Simulation summary

orthorhombic vanadium(III) oxide chloride (space group Pmmn, orthorhombic) by r2SCAN+U+rVV10 → energy above hull (E_hull) 0.0 meV per atom, mass density 3.46 g cm⁻³ [measured: density = 3.45 g/cm³ (X-ray density)]
C3H4N6O4 (space group Pna21) by r2SCAN+rVV10 → energy above hull (E_hull) 553 meV per atom, cohesive energy 4.39 eV atom⁻¹, mass density 2.00 g cm⁻³
orthorhombic Ba5Nb2O10 (space group Cmc2_1, orthorhombic) by r2SCAN meta-GGA → energy above hull (E_hull) 17 meV per atom, cohesive energy 6.12 eV atom⁻¹, mass density 5.88 g cm⁻³
orthorhombic CaAg2GeSe4 (space group Pmn2_1, orthorhombic) by r2SCAN+rVV10 → energy above hull (E_hull) 79 meV per atom, cohesive energy 3.61 eV atom⁻¹, mass density 4.97 g cm⁻³
orthorhombic KNa2FeO3 (space group Pnma, orthorhombic) by r2SCAN+U → energy above hull (E_hull) 0.0 meV per atom, mass density 3.05 g cm⁻³
triclinic Mg7NiSi4O16 (space group P-1, triclinic) by r2SCAN+U → energy above hull (E_hull) 0.0 meV per atom, mass density 3.44 g cm⁻³
rhombohedral InCmSe2 (space group R-3m, rhombohedral) by r2SCAN+rVV10 → energy above hull (E_hull) 69 meV per atom, cohesive energy 4.44 eV atom⁻¹, mass density 7.41 g cm⁻³, total magnetic moment 0.00 μB per formula unit, DFT+SOC formation energy -1.371 eV atom⁻¹
Mo3S7Cl4 (space group P21/c) by r2SCAN+rVV10 → energy above hull (E_hull) 0.0 meV per atom, cohesive energy 4.07 eV atom⁻¹, mass density 3.29 g cm⁻³
Dy2(CO3)3 (space group I213) by r2SCAN meta-GGA (remark: 4f levels left out) → energy above hull (E_hull) 0.0 meV per atom, mass density 4.46 g cm⁻³
tetragonal CmMnAsO (space group P4/nmm, tetragonal) by r2SCAN meta-GGA → energy above hull (E_hull) 0.0 meV per atom, cohesive energy 5.22 eV atom⁻¹, mass density 9.10 g cm⁻³, total magnetic moment 0.00 μB per formula unit, DFT+SOC formation energy -2.024 eV atom⁻¹
K3Ce2TiSe6 (space group C2/m) by r2SCAN+rVV10 → energy above hull (E_hull) 44 meV per atom, cohesive energy 4.50 eV atom⁻¹, mass density 4.40 g cm⁻³
tetragonal BaIr4In2Ge4 (space group I-42m, tetragonal) by r2SCAN meta-GGA → energy above hull (E_hull) 0.0 meV per atom, cohesive energy 5.15 eV atom⁻¹, mass density 10.98 g cm⁻³, DFT+SOC formation energy -0.507 eV atom⁻¹
La2MnSnO6 (space group R-3) by r2SCAN+U → energy above hull (E_hull) 20 meV per atom, mass density 6.74 g cm⁻³, DFT+SOC formation energy -2.918 eV atom⁻¹
tetragonal NaAgCu2F8 (space group I-4, tetragonal) by r2SCAN meta-GGA → energy above hull (E_hull) 104 meV per atom, cohesive energy 3.34 eV atom⁻¹, mass density 4.59 g cm⁻³
Li3BaP2 (space group C2/m) by r2SCAN meta-GGA → energy above hull (E_hull) 5 meV per atom, cohesive energy 3.22 eV atom⁻¹, mass density 3.09 g cm⁻³
Ag3BiO3 (space group I41) by r2SCAN meta-GGA → energy above hull (E_hull) 3 meV per atom, cohesive energy 3.34 eV atom⁻¹, mass density 8.62 g cm⁻³, DFT+SOC formation energy -0.505 eV atom⁻¹
CuInV4S8 (space group I-4m2) by r2SCAN meta-GGA → energy above hull (E_hull) 0.0 meV per atom, cohesive energy 4.55 eV atom⁻¹, mass density 4.12 g cm⁻³
monoclinic BaLaAlS4 (space group P2_1/m, monoclinic) by r2SCAN+rVV10 → energy above hull (E_hull) 1 meV per atom, cohesive energy 5.35 eV atom⁻¹, mass density 3.99 g cm⁻³
cubic Cs2NaCuF6 (space group Fm-3m, cubic) by r2SCAN meta-GGA → energy above hull (E_hull) 0.0 meV per atom, cohesive energy 3.73 eV atom⁻¹, mass density 4.78 g cm⁻³
FeSi4P4 (space group P1) by r2SCAN meta-GGA → energy above hull (E_hull) 0.0 meV per atom, cohesive energy 4.36 eV atom⁻¹, mass density 3.39 g cm⁻³
trigonal CsNaNbF6 (space group P-31c, trigonal) by r2SCAN meta-GGA → energy above hull (E_hull) 33 meV per atom, cohesive energy 4.71 eV atom⁻¹, mass density 3.24 g cm⁻³
hexagonal Cs2Ni3S4 (space group P6_3/mmc, hexagonal) by r2SCAN+rVV10 → energy above hull (E_hull) 0.0 meV per atom, cohesive energy 4.08 eV atom⁻¹, mass density 4.33 g cm⁻³
triclinic Cs5Cr2S6 (space group P1, triclinic) by r2SCAN+rVV10 → energy above hull (E_hull) 36 meV per atom, cohesive energy 3.52 eV atom⁻¹, mass density 3.65 g cm⁻³
orthorhombic KNa2Pu2O7 (space group Cmcm, orthorhombic) by r2SCAN meta-GGA → energy above hull (E_hull) 81 meV per atom, cohesive energy 4.98 eV atom⁻¹, mass density 6.31 g cm⁻³, DFT+SOC formation energy -2.599 eV atom⁻¹
hexagonal La3Cr2C6 (space group P6_3/m, hexagonal) by r2SCAN meta-GGA → energy above hull (E_hull) 0.0 meV per atom, cohesive energy 6.14 eV atom⁻¹, mass density 6.05 g cm⁻³
tetragonal TlBr2 (space group I4_1/a, tetragonal) by r2SCAN+rVV10 → energy above hull (E_hull) 5 meV per atom, cohesive energy 2.48 eV atom⁻¹, mass density 5.73 g cm⁻³, DFT+SOC formation energy -0.673 eV atom⁻¹
monoclinic Tl2PbThSe4 (space group P2/m, monoclinic) by r2SCAN+rVV10 → energy above hull (E_hull) 7 meV per atom, cohesive energy 4.23 eV atom⁻¹, mass density 7.81 g cm⁻³, DFT+SOC formation energy -1.044 eV atom⁻¹
monoclinic KLiHfTe3 (space group P2_1/m, monoclinic) by r2SCAN+rVV10 → energy above hull (E_hull) 1 meV per atom, cohesive energy 3.92 eV atom⁻¹, mass density 5.43 g cm⁻³, DFT+SOC formation energy -1.127 eV atom⁻¹
monoclinic InGa2N3 (space group Cc, monoclinic) by r2SCAN meta-GGA → energy above hull (E_hull) 37 meV per atom, cohesive energy 4.17 eV atom⁻¹, mass density 6.49 g cm⁻³
monoclinic erbium tantalate (space group C2/c, monoclinic) by r2SCAN meta-GGA (remark: 4f levels left out) → energy above hull (E_hull) 0.0 meV per atom, mass density 9.54 g cm⁻³, DFT+SOC formation energy -3.577 eV atom⁻¹
rhombohedral ZnSnAsP (space group R3m, rhombohedral) by r2SCAN meta-GGA → energy above hull (E_hull) 39 meV per atom, cohesive energy 2.98 eV atom⁻¹, mass density 5.02 g cm⁻³, DFT+SOC formation energy -0.227 eV atom⁻¹
Zn2Mn3O8 (space group Pmn21) by r2SCAN+U → energy above hull (E_hull) 0.0 meV per atom, mass density 5.33 g cm⁻³ [measured: Zn2Mn3O8 (ordered spinel): density = 5.06 g/cm³ (X-ray density)]